DFT results

formula; space group; method; valence split off energy [eV]; valence spin splitting [meV]; valence spin splitting coefficient α [eV Å]; conduction spin splitting [meV]; conduction spin splitting coefficient α [eV Å]
YCu3Se3; R-3; r²SCAN with spin–orbit coupling; 0.18; 0.00; 0.00; 0.00; 0.00